r2SCAN meta-GGA predicts that Zr3GaCN (P-3m1) has a shear modulus μ of 109 GPa, a Young modulus of 268 GPa, a Poisson ratio (ν) of 0.23, a density of 6.71 g cm⁻³, an incompressibility K of 166 GPa and a Ranganathan–Ostoja-Starzewski anisotropy index of 0.05.
r²SCAN+rVV10 gives Bi2 Cs2 In1 Li1 (No. 72) an effective mass of electrons of 0.51 m_0.
TPSS gives Cu3 Mn1 Zn4 (No. 123) a N(E) within ~0.2 eV of EF of 0.573 states/eV per atom, a spin polarisation near the Fermi level of -7.26 % and a maximum atom-resolved spin moment of 0.540 Bohr magnetons.
r²SCAN+rVV10 gives Li1 Mn1 Rb1 Te2 (No. 119) an energy above the convex hull of 0.0 meV per atom, a cohesive energy of 3.24 eV atom⁻¹, a density of 4.44 g cm⁻³ and a formation energy per atom including spin-orbit coupling of -1.052 eV atom⁻¹.
DD-RSH-CAM with spin-orbit coupling predicts that Cs2BaMgH6 (Fm-3m) has a theoretical E_gap of 4.5 eV.
N12 predicts that Cu1 K1 Na4 O2 Se1 (No. 123) has a Debye characteristic temperature from elastic data of 310.1 K.
r2SCAN meta-GGA predicts that rhombohedral BiAlO3 (No. 161) has a pressure coefficient of the highest-frequency mode of 5.1 cm-1/GPa, a Grüneisen parameter γi of the highest-wavenumber mode of 0.89, a minimum mode Grüneisen parameter γ_min (ω ≥ 50 cm-1) of -1.03 and a bulk modulus of 130 GPa.
r2SCAN meta-GGA gives CsPa2F11 (Ibam) a dNN(Pa–F) of 2.07 Å and a dNN(Cs–F) of 3.04 Å.
r2SCAN meta-GGA gives YAl3C3 (P63/mmc) (remark: has imaginary modes) a minimum phonon frequency (negative if imaginary) of -101 cm-1.
HSE06 hybrid DFT predicts that CsRbCaMgSb2 (Pm) (2 + 2 superlattice) has a mh* (harmonic average over directions) of 0.785 m_0.
MACE-MPA-0 (machine-learned potential) gives Cr1 Ru4 (No. 87) a formation enthalpy of 0.1 eV atom⁻¹.
r²SCAN+U+rVV10 predicts that MnCrI4 (C2/m) has a mean atoms-in-molecules (AIM) basin volume for Mn of 13.5 Å^3, a mean atoms-in-molecules (AIM) basin volume for Cr of 13.5 Å^3 and a mean atoms-in-molecules (AIM) basin volume for I of 43.3 Å^3.